Simulation summary

Task: estimate the r2SCAN+rVV10 result for monoclinic TaInS4 (P2/m).
Answer: density 5.31 g/cm³, decomposition energy ΔEd (compound minus competing phases) 74 meV/atom and cohesive energy 4.75 eV atom⁻¹

Q: What does r2SCAN meta-GGA give for tetragonal Ga2Ni2Sr (P4/nmm)?
A: The heat of formation is -0.38 eV atom⁻¹.

Task: estimate the HSE12 result for Hg3PI3 (Pm) (on the lattice of Hg3AsI3).
Answer: me* 0.14 m₀

Q: What does DFT (PBEsol) give for a (001)-oriented film of Hf4MgN5 (about 9 Å thick ({100} on the underlying cubic axes), with Ca for the outermost Mg)?
A: The average distance from each atom to its closest neighbor is 2.145 Å, the thickness between the outermost atoms is 7.338 Å and the shortest interatomic distance between a substituted site and the remainder of the film is 2.344 Å.

Task: estimate the r2SCAN+rVV10 result for amorphous In64Si20Zn16 oxide (remark: a learned potential made the glass).
Answer: high-frequency dielectric constant ε∞ 3.90 and static dielectric constant ε0 13.7

Task: estimate the r2SCAN+rVV10 result for trigonal PdHgCl6 (P-31c).
Answer: number of 5d electrons per mercury atom in filled states 10, band center ε_5d − E_VBM of occupied Hg states -5.18 eV, number of 4d electrons per palladium atom in filled states 8.2, band center ε_4d − E_VBM of occupied Pd states -3.85 eV, number of 3p electrons per chlorine atom in filled states 5.4 and band center ε_3p − E_VBM of occupied Cl states -2.00 eV

Q: What does optPBE-vdW give for MoAu3Ni (C2/c) (on the lattice of MoPt3Ni)?
A: The calculated VBM–CBM gap is 0.00 eV.

Task: estimate the r2SCAN meta-GGA result for monoclinic CmNbO4 (P2/c).
Answer: density-of-states mass of conduction electrons 3.7 m₀, conduction band effective density of states Nc at 300 K 1.8e+20 per cm³, CB1–CB2 separation within the CBM spin channel 0.07 eV, hole effective mass 8.4 m₀, density-of-states mass md* for holes 9.1 m₀ and NV (300 K) 6.9e+20 per cm³

Task: estimate the DD-RSH-CAM result for La on the Hg site in wurtzite-stannite HgCu2GeS4 (Pmn21).
Answer: trap depth Ec − Et (+/0) 0.01 eV

Q: What does HSEsol+SOC give for trigonal Al2Cr3TaC2 (P3m1)?
A: The average volume per atom is 11.4 Å³ per atom.

Task: estimate the HSE06 hybrid DFT result for rhombohedral Nb4V (R-3m) (remark: doubtful: it includes the strain energy of another functional's geometry).
Answer: heat of formation 0.06 eV atom⁻¹

Q: What does r2SCAN+rVV10 give for cubic ScSe(100) on a W(110) [Im-3m] substrate?
A: The ideal work of separation is 2.08 J/m², the shortest interatomic distance across the interface is 2.60 Å and the ΔΦ (film relative to the substrate) is -1.74 eV.

Q: What does r2SCAN+rVV10 give for S79Sb21 glass (remark: a learned potential made the glass)?
A: The density is 3.12 g/cm³.

Task: estimate the HSE06 hybrid DFT result for monoclinic C10H10I2N2Pd (C2/m).
Answer: calculated direct gap Eg,dir 2.985 eV and orientationally averaged effective hole mass (harmonic average) 2.214 m₀

Task: estimate the r2SCAN meta-GGA result for orthorhombic Al3EuSrO7 (Cmm2).
Answer: hull distance 15 meV/atom, cohesive energy 6.18 eV atom⁻¹ and density 4.54 g/cm³

Q: What does r2SCAN meta-GGA give for monoclinic Mg5CaSe6(10-1) (C2/m) (terminated by Se over CaMg5Se4)?
A: The surface energy γ is 0.40 J/m².

Q: What does r2SCAN+rVV10 give for triclinic PdTeI2 (P-1)?
A: The in-plane me* is 0.46 m₀, the density-of-states mass of conduction electrons is 0.65 m₀, the conduction band effective density of states Nc at 300 K is 1.3e+19 per cm³, the energy of the next conduction band above the lowest one is 0.15 eV, the hole effective mass is 0.86 m₀ and the intralayer hole effective mass is 0.74 m₀.

Q: What does r2SCAN meta-GGA give for rhombohedral Sn2Si3Ge5 (R3m)?
A: The length of lattice vector a is 4.082 Å, the cell length c is 50.21 Å, the density is 4.708 g/cm³ and the average distance from each atom to its closest neighbor is 2.444 Å.

Task: estimate the r2SCAN meta-GGA result for cubic SnPtIrSc (F-43m).
Answer: heat of formation -0.75 eV atom⁻¹

Task: estimate the DD-r2SCANH with spin-orbit coupling result for trigonal Ga4Si2As2TeSe3 (P3m1).
Answer: calculated VBM–CBM gap 1.10 eV

Q: What does r2SCAN meta-GGA give for a dilute Zn solute in ThSi2-type YSi2 (I41/amd) (remark: it replaces Si; with a chemical potential of 0.0 eV for the replaced atom)?
A: The impurity solution energy relative to its pure element is -0.79 eV.

Task: estimate the rSCAN result for trigonal GaInAs2 (P3m1) (remark: doubtful: the gap is so narrow that the bands may be crossed or inverted).
Answer: calculated direct gap Eg,dir 0.114 eV
In the lab, Ga0.5In0.5As (alloy, F-43m) shows a band gap of 0.81 eV.

Q: What does r2SCAN shifted to the HSE06 gap give for monoclinic Th3As2N2 (C2/m)?
A: The index of refraction along b at a wavelength of 589 nm is 3.63, the refractive index (589 nm, 46° from c) is 3.82 and the 589 nm refractive index along an indicatrix axis inclined at 14° to a is 4.28.

Q: What does r2SCAN meta-GGA give for tetragonal RuMnV4 (P4/mmm) (remark: metallic, and in good metals electrons carry most of the heat)?
A: The K/μ is 1.42, the speed of longitudinal sound waves is 6.19 km/s, the shear-wave speed cs is 3.73 km/s, the Debye sound velocity vD is 4.12 km/s, the Debye temperature is 521 K and the κL,min is 1.4 W/m·K.

Task: estimate the r2SCAN meta-GGA result for TiTa5Re4 (P4/mmm).
Answer: average volume per atom 16.3 Å³ per atom

Task: estimate the r2SCAN meta-GGA result for orthorhombic BiGd3O4Cl4 (Amm2).
Answer: number of 6p electrons per bismuth atom in filled states 1.3, band center ε_6p − E_VBM of occupied Bi states -3.20 eV, number of 2p electrons per oxygen atom in filled states 4.9, band center ε_2p − E_VBM of occupied O states -1.94 eV, number of 3p electrons per chlorine atom in filled states 5.5 and band center ε_3p − E_VBM of occupied Cl states -2.00 eV

Task: estimate the r2SCAN meta-GGA result for orthorhombic Sn2Zn3La3 (Cmcm).
Answer: ρλ figure of merit along the worst transport axis 57.1 ×10⁻¹⁶ Ω m²

Task: estimate the r2SCAN meta-GGA result for tetragonal Sn2Ag3Ni3 (P4mm) (-2.4% biaxial strain in the (001) plane) (remark: doubtful).
Answer: strain energy 1.094 meV/atom

Task: estimate the r2SCAN+rVV10 result for monoclinic Y2LaK3Se6 (C2/m).
Answer: average volume per atom 29.6 Å³ per atom

Task: estimate the DFT (PBEsol) result for orthorhombic In2SrO4 (Pnma) (-1.6% biaxial strain in the (001) plane).
Answer: lowest ω_opt(Γ) (< 0 if imaginary) 72.41 cm-1, ⟨ε∞⟩ 4.636 and directionally averaged long-wavelength refractive index 2.153

Task: estimate the r2SCAN meta-GGA result for alpha-Sr2CuB2O6 (at 300 K).
Answer: intragrain lattice thermal conductivity along a for a grain size of 100 nm 2.0 W/m·K, lattice contribution to the thermal conductivity along b within one grain of size 100 nm 2.8 W/m·K and κL along c in a single 100 nm grain 2.7 W/m·K

Q: What does r2SCAN+rVV10 with HSE06 band edges give for H vacancy in C8H8Cu2N8 (P21/c) (site 4e at 0.07 0.01 0.85) (remark: further charges may be stable)?
A: The trap level Et − Ev (0/-) is 2.71 eV and the trap depth Ec − Et (0/-) is 1.38 eV.